{"formula": "Zn₂GeS₄", "sg": "I4̄, tetragonal", "case": "(110) surface", "xc": "r2SCAN", "surface energy σ [J/m^2]": 0.65}
{"formula": "Y4Ni3Ge", "sg": "Pmm2", "case": "(001) surface, no spin", "xc": "r2SCAN", "surface energy σ [J/m^2]": 0.86}